Task: estimate the DFT-r2SCAN result for IrPtZn2 (P4/mmm).
Answer: K0 216 GPa